Calculations on Pd2MnGa (I4/mmm) (double counting: fixed, kelvin: 600) with r²SCAN+DMFT at 600 K with a fixed double counting, paramagnetic yield a paramagnet's gap by DMFT of 0.0 eV, a paramagnet's largest lasting local moment along one axis by DMFT of 3.88 μB and a largest instantaneous local moment along one axis by DMFT of 3.98 μB.

With r²SCAN+DMFT at 600 K, paramagnetic, we obtain for ScVN2 (Fd-3m) (double counting: following, bands: r2scan, kelvin: 600) a paramagnet's gap by DMFT of 0.0 eV, a paramagnet's largest lasting local moment along one axis by DMFT of 0.54 μB and a largest instantaneous local moment along one axis by DMFT of 1.77 μB.